1. K2Si2S5 (C2/c): r2SCAN+rVV10 net spin moment 0.00 μ_B/atom
2. LaY7O12 (C2/c): r²SCAN specific heat capacity at room temperature 0.432 kJ/(kg K)
3. TaAu6Al (P4/mmm), on the lattice of TaPt6Al: r²SCAN lowest zone-centre optic mode frequency (negative when imaginary) 67.19 cm⁻¹
4. Na2Mg2AsSb (P4mm): PET-OMat-S (machine-learned potential) B0 30 GPa
5. Rb2CaCdAs2 (P-4m2): r2SCAN+rVV10 electron DOS mass mde 0.15 m0, effective DOS Nc (T = 300 K) 1.4e+18 cm⁻³, energy separation to the next conduction band 1.33 eV, hole effective mass mp* 1.1 m0, mdh* 2.7 m0, valence band effective density of states Nv at room temperature 1.1e+20 cm⁻³
6. AgTaCl6 (R-3): HSE06 lowest zone-centre optic mode frequency (negative when imaginary) 31.28 cm⁻¹
7. non-crystalline Ge34Sb12Te54: r2SCAN+rVV10 (remark: a learned potential made the glass; this method failed its lab check; its conductivities tend to be low) Allen-Feldman thermal conductivity at room temperature 0.162 W/(m·K), thermal diffusivity α at room temperature 0.129 mm²/s
8. ErSI (Pmmn): r2SCAN+rVV10 shifted to the HSE06 gap refractive index n (λ → ∞) 2.18, ε∞ 4.76, refractive index at a wavelength of 589 nm 2.29, zero-frequency electronic birefringence Δn(0) 0.094, Δn at 589 nm 0.120, Abbe coefficient 15
9. MgPbS2 (C2/m), (100) surface, 5.6 Å film: r2SCAN+rVV10 surface electron affinity χ 2.77 eV
10. Ag2AsPSe4 (P1): r2SCAN+rVV10 formation energy relative to the convex hull 87 meV/atom, cohesive energy per atom 3.03 eV/atom, volumetric mass density 5.17 g/cm^3
11. RbHgMnCl5 (C2/c): r2SCAN+U+rVV10 hole effective mass at 7° from the normal to the bc plane 1.3 m0, hole effective mass mh* at 7° from [001] 5.5 m0
12. Cs3Sc2NpTe6 (C2/m): r2SCAN+rVV10 principal component of the electric field gradient at the scandium site 0.137 ×10²¹ V/m², asymmetry parameter η of the Sc EFG tensor 0.41, magnitude of the Sc quadrupole coupling constant 0.730 MHz, frequency of the uppermost Sc NQR line 0.154 MHz
13. CdMn2SnCl8 (P2/m): r2SCAN+U+rVV10 ΔE to next VB (same spin) 0.14 eV
14. L12 Fe3Ga, +1% biaxial strain in the (001) plane: PBEsol lowest zone-centre optic mode frequency (negative when imaginary) 188.2 cm⁻¹
15. Ti2MoGa (P4/mmm): r²SCAN electron occupation of the 4p subshell per gallium atom 2.5, band center ε_4p − EF of occupied Ga states -2.54 eV
16. Na2LiI3 (Immm): r2SCAN shifted to the HSE06 gap with spin–orbit coupling refractive index n (λ → ∞) 1.90, ε∞ 3.61, refractive index at a wavelength of 589 nm 1.95, zero-frequency electronic birefringence Δn(0) 0.001, Δn at 589 nm 0.002, Abbe coefficient 24